Calculated properties

At the PBEsol level, SmScSi in I4/mmm, No. 139 shows a cell volume of 281.9 Å³ and a number of formula units Z of 4. According to r2SCAN, VIrBe2 in Fm-3m, No. 225 has a volume of the conventional unit cell of 175.5 Å³ and a number of atoms in the cell of 16. According to r2SCAN, 2-manganese tetraphosphide in P-1, No. 2 has a volume of the unit cell (10 atoms) of 145.0 Å³. According to r2SCAN+D3(BJ)-ATM, Li2LaInO4 in I-42m, No. 121 has a conventional cell volume (16 atoms) of 198.1 Å³. At the r2SCAN level, Ir2TaGa in P4/mmm, No. 123 shows a volume of the unit cell (Z = 1) of 60.44 Å³ and a volume per atom of 15.11 Å³. According to r2SCAN+rVV10, yttrium pyrosilicate (Y2Si2O7) in P2/c, No. 13 has a cell volume V (22 atoms) of 273.7 Å³ and a volume per atom of 12.44 Å³. According to HISS+SOC, AgCuSc2Se4 in I-42m has a unit-cell volume (Z = 2) of 416.6 Å³ and a volume per atom of 26.04 Å³. According to r2SCAN, HfAuAl in F-43m (remark: doubtful: two programs disagree under PBEsol) has a volume of the conventional unit cell (12 atoms) of 242.7 Å³. According to PBEsol, rock-salt HfN in Fm-3m has a cell volume V (Z = 4) of 91.24 Å³ and a volume per atom of 11.40 Å³. According to r2SCAN+rVV10, NaLiS in Pnma has a unit cell volume (Z = 4) of 201.6 Å³. At the MACE-MPA-0 (machine-learned potential) level, VMoB3 in C2/m, No. 12 shows a conventional cell volume of 355.5 Å³ and a number of formula units Z of 8. At the RPBE level, CdZnSSe in P3m1, No. 156 shows a cell volume of 102.7 Å³, a number of formula units Z of 1 and a volume per atom of 25.68 Å³. At the r2SCAN level, zinc-blende aluminium phosphide shows a cell volume of 164.5 Å³ and a number of formula units Z of 4. At the r2SCAN+U level, NaFe(AsO4)F in C2/c, No. 15 shows a cell volume V (32 atoms) of 388.5 Å³ and a volume per atom of 12.14 Å³. According to PBEsol, Hf3Ir3Co3AlIn2 in Imm2, No. 44 has a volume of the conventional unit cell (24 atoms) of 370.0 Å³. According to GFN1-xTB (tight binding), ordered Sn0.25Ge0.75 in P3m1, No. 156 has a volume of the unit cell (4 atoms) of 104.6 Å³.